DFT results

When Li3Sb [Fm-3m] (-1% uniaxial strain along [111]) is calculated with r2SCAN meta-GGA, the energy relative to the unstrained structure is 0.754 meV atom⁻¹ and the longitudinal stress in uniaxial tension (+) or compression (−) is -1.116 GPa.

We ran Boltzmann equation in r²SCAN on Y2VO4(PO4) [I-4m2, tetragonal] and found that its direction-averaged lattice contribution to the thermal conductivity at 300 K from Boltzmann transport theory at the r2SCAN level is 9.12 W/(m·K).

When IrNi [P-3m1, trigonal] is calculated with LDA (VWN) (remark: doubtful), the magnetization M is 0.00 μ_B/atom.

When HfS2 [R-3m] is calculated with r2SCAN meta-GGA, the dimensionless Fröhlich parameter α (electrons) is 2.07, the large-polaron binding energy Ep (electrons) is 74.1 meV, the hole Fröhlich coupling constant α is 1.75, the binding energy of the large hole polaron is 61.0 meV, the mode-averaged longitudinal polar-optical phonon energy is 35 meV and the clamped-ion dielectric constant ε∞ for polaron modeling is 6.15.

When BaMn2S3 [Cmcm] is calculated with HSE06 hybrid DFT, the theoretical minimum direct band gap is 2.77 eV.

We ran DFT (PBEsol) on ordered Mg3Sb0.5As1.5 [Cm, monoclinic] (remark: doubtful) and found that its mean clamped-ion dielectric constant is 12.35 and its long-wavelength index of refraction (isotropic average) is 3.514.

We ran PET-MAD-S 1.6 (machine-learned potential) on GaAl2PN4 [I-42m] (remark: doubtful: it relaxed to a cell whose proportions differ from the given one's by over 8%) and found that its frequency of the lowest Γ-point optical mode (negative values denote imaginary frequencies) is 127.2 cm⁻¹.

When Na2CdSe2 [P3m1, trigonal] is calculated with r²SCAN+rVV10, the magnetization M is 0.00 μ_B/atom.

When Cs3BAs2 [C2/c, monoclinic] is calculated with r²SCAN+rVV10 with independent particles and HSE06's gap, where absorption reaches 1 per μm (remark: by direct transitions alone, 0.10 eV above the indirect gap), the threshold energy hν for an absorption coefficient of 1 per micron is 2.40 eV.

We ran DFT (PBE) on Ca7Tl3N2 [Cmmm, orthorhombic] and found that its formation energy is -0.63 eV/atom.

When MoSb [P-6m2, hexagonal] is calculated with DFT (PBE) (remark: without LO-TO splitting), the ω_max(Γ) is 243 cm⁻¹.

When TiWMoAl [F-43m, cubic] is calculated with DFT (PBEsol), the frequency of the lowest Γ-point optical mode (negative values denote imaginary frequencies) is 131.0 cm⁻¹.

When NaMo2S4 [C2/m] (wavelength: 633, thickness: 10) is calculated with DFT (PBEsol), the lowest principal plasma energy is 0.39 eV, the ratio of the two largest principal plasma energies (smaller/larger) is 0.37, the 633 nm reflectivity is 33 %, the LSPR quality factor −ε′/ε″ (λ = 633 nm) is 0.00, the perceptual lightness L* is 65 and the colour coordinate a* is -1.

When lanthanum monobromide [P63/mmc, hexagonal] is calculated with r2SCAN meta-GGA, the room-temperature resistivity is 24.8 micro-ohm cm.

We ran DFT (PBE) on YPd2Si2 [I4/mmm, tetragonal] and found that its density of states within about 0.2 eV of the Fermi energy is 0.493 states/eV per atom.

We ran r2SCAN meta-GGA on Mo3B2 [P4/mbm, tetragonal] and found that its elastic shear modulus is 183.3 GPa and its modulus of elasticity in tension is 461 GPa.